B3Cr5 [I4/mcm], wavelength: 430, thickness: 10
functional: r2SCAN
CIE 1976 colour parameter b*: -1
metric chroma (C*): 1
integrated solar absorptance A_sol of an optically flat surface: 37 %
daylight transmittance at a film thickness of 10 nm: 22 %
energy width of the hyperbolic regime: 0.00 eV
reflectance contrast between polarisations at 430 nm: 0 points